Calculated properties

Experimentally, SbF3 (Ama2) has a density of 4.38 g/cm³ (orthorhombic, 298 K). According to rev-vdW-DF2, SbF$_{3}$ (Swarts reagent) [Ama2] has a density of 4.57 g/cm³ and an energy above competing phases of -106 meV/atom.